Computed values

| formula | space group | system | theory | result |
|---|---|---|---|---|
| K2Ni(CO3)2·4H2O | P21/c | - | r2SCAN+U+rVV10 | elastic constant (C44) 17.7 GPa; elastic constant (C55) 11.5 GPa; elastic constant (C66) 10.3 GPa; elastic constant (C15) 10.1 GPa; elastic constant (C25) 8.1 GPa; elastic constant (C35) 0.1 GPa |
| Ag2SnBiTe4 | Imma | Imma order with 62% unlike pairs | DFT (PBEsol) | formation energy -0.1 eV/atom |